Simulation summary

LiBiSnCl6 (P-31c), 119Sn Mössbauer spectrum by r2SCAN+rVV10 => Sn isomer shift relative to CaSnO3 or SnO2 4.37 mm/s, quadrupole splitting (QS) at the Sn site -0.01 mm/s, Sn-site V_zz 0.131 ×10²¹ V/m², Sn quadrupolar asymmetry parameter η_Q 0.00